Calculated properties

Calculations on an isolated Cu solute atom in orthorhombic UBC [Cmcm] with DFT-r2SCAN yield a dilute heat of solution of Cu of 1.49 eV, a solution energy of Cu at the solubility limit of 1.49 eV, a volume change per Cu solute atom of 9.5 Å³ and an enthalpy of solution at saturation relative to that from the pure element of 0.00 eV.